| crystal | symmetry | method | remark | K/G | longitudinal sound velocity [km/s] | S-wave velocity VS [km/s] | average elastic wave velocity vm [km/s] | Debye characteristic temperature [K] | minimum lattice thermal conductivity κ_min [W/(m·K)] |
|---|---|---|---|---|---|---|---|---|---|
| MgIrF6 | R-3 | r2SCAN meta-GGA | - | 1.12 | 3.58 | 2.28 | 2.51 | 322 | 0.84 |
| Sr2ScPt7P3 | I-4m2 | r2SCAN meta-GGA | metallic, and in good metals electrons carry most of the heat | 2.51 | 4.40 | 2.25 | 2.52 | 288 | 0.73 |
| Ba5P2OSe | Cmc21, No. 36 | r2SCAN+rVV10 | - | 1.88 | 3.23 | 1.81 | 2.01 | 189 | 0.38 |
| ScAgTe2 | R3m, No. 160 | r2SCAN+rVV10 | - | 3.59 | 3.54 | 1.59 | 1.80 | 175 | 0.40 |
| AgPdTiZr | P4mm, No. 99 | r2SCAN meta-GGA | metallic, and in good metals electrons carry most of the heat | 2.13 | 4.95 | 2.66 | 2.97 | 339 | 0.84 |
| C5H16N2O11S2U | P-1, No. 2 | r2SCAN+rVV10 | - | 2.25 | 4.16 | 2.20 | 2.46 | 355 | 1.1 |
| InAu2Ca5 | I4/mcm, No. 140 | r2SCAN meta-GGA | metallic, and in good metals electrons carry most of the heat | 2.19 | 3.46 | 1.84 | 2.06 | 199 | 0.42 |
| Zn8Pt3 | C2/m, No. 12 | r2SCAN meta-GGA | metallic, and in good metals electrons carry most of the heat | 2.97 | 4.30 | 2.07 | 2.33 | 288 | 0.81 |
| Al2BaTe2Se2 | Cccm, No. 66 | r2SCAN+rVV10 | - | 1.86 | 3.29 | 1.84 | 2.05 | 192 | 0.38 |
| MnZnLa2O6 | C2/m, No. 12 | r2SCAN+U | - | 3.56 | 5.84 | 2.64 | 2.97 | 389 | 1.2 |
| SnGe2Se6 | C2/c, No. 15 | r2SCAN+rVV10 | - | 1.66 | 2.92 | 1.69 | 1.87 | 184 | 0.38 |
| Ag2SiS3 | P21/c, No. 14 | r2SCAN meta-GGA | - | 3.05 | 3.71 | 1.77 | 2.00 | 214 | 0.52 |
| Rh3Ba4O10 | P21/c, No. 14 | r2SCAN meta-GGA | - | 2.35 | 4.88 | 2.54 | 2.85 | 344 | 0.91 |
| Al2P4S13 | P-1, No. 2 | r2SCAN+rVV10 | - | 1.75 | 3.79 | 2.16 | 2.40 | 251 | 0.55 |
| PdRh2CaC | P4/mmm, No. 123 | r2SCAN meta-GGA | metallic, and in good metals electrons carry most of the heat | 2.53 | 5.61 | 2.86 | 3.20 | 391 | 1.1 |
| Ga8CoGd2 | P4/mmm, No. 123 | r2SCAN meta-GGA | metallic, and in good metals electrons carry most of the heat | 1.53 | 4.49 | 2.66 | 2.94 | 335 | 0.80 |
| Cu2PtMn | I4/mmm, No. 139 | r2SCAN meta-GGA | metallic, and in good metals electrons carry most of the heat | 2.60 | 4.62 | 2.33 | 2.61 | 328 | 0.92 |
| V2AuAgS4 | P-3m1, No. 164 | r2SCAN meta-GGA | - | 1.94 | 4.56 | 2.52 | 2.81 | 323 | 0.80 |
| SrBa8B6N12 | Pm-3m, No. 221 | r2SCAN meta-GGA | - | 2.36 | 4.78 | 2.49 | 2.78 | 312 | 0.77 |
| Ca3Al2P4 | C2/c | r2SCAN meta-GGA | - | 1.58 | 6.82 | 4.00 | 4.43 | 469 | 1.0 |
| Ni4LaSi2 | I4/mcm, No. 140 | r2SCAN meta-GGA | metallic, and in good metals electrons carry most of the heat | 3.75 | 5.44 | 2.41 | 2.72 | 337 | 0.99 |
| C16H28Cl6MnN4 | P-1, No. 2 | r2SCAN+rVV10 | - | 2.38 | 4.45 | 2.31 | 2.58 | 356 | 1.1 |
| PuNa5O6 | C2/m, No. 12 | r2SCAN meta-GGA | - | 1.52 | 4.78 | 2.83 | 3.14 | 400 | 1.1 |
| YNi3Si3 | I4/mmm | r2SCAN meta-GGA | metallic, and in good metals electrons carry most of the heat | 2.03 | 6.65 | 3.62 | 4.04 | 504 | 1.4 |
| Rh2TiZr3 | P4mm, No. 99 | r2SCAN meta-GGA | metallic, and in good metals electrons carry most of the heat | 2.65 | 5.26 | 2.63 | 2.96 | 334 | 0.84 |
| ilmenite-type TlSbO3 | R-3, No. 148 | r2SCAN+rVV10 | - | 1.67 | 3.29 | 1.90 | 2.11 | 243 | 0.59 |
| CoTeS | P3m1 | r2SCAN+rVV10 | metallic, and in good metals electrons carry most of the heat | 2.50 | 3.68 | 1.88 | 2.10 | 236 | 0.59 |
| Y2Sb | I4/mmm, No. 139 | r2SCAN+rVV10 | metallic, and in good metals electrons carry most of the heat | 1.63 | 4.39 | 2.55 | 2.83 | 278 | 0.57 |
| Mg2Ba2P3 | C2/m, No. 12 | r2SCAN+rVV10 | - | 1.48 | 5.10 | 3.04 | 3.37 | 337 | 0.70 |
| Zr2MoGa | P4/mmm | r2SCAN meta-GGA | metallic, and in good metals electrons carry most of the heat | 2.75 | 5.06 | 2.51 | 2.81 | 315 | 0.79 |
| La3Ru2B2N3 | I4/mmm | r2SCAN meta-GGA | metallic, and in good metals electrons carry most of the heat | 2.54 | 5.80 | 2.95 | 3.30 | 400 | 1.1 |
| GaZnAgMg2 | P21/m, No. 11 | r2SCAN meta-GGA | metallic, and in good metals electrons carry most of the heat | 2.63 | 4.26 | 2.14 | 2.40 | 272 | 0.69 |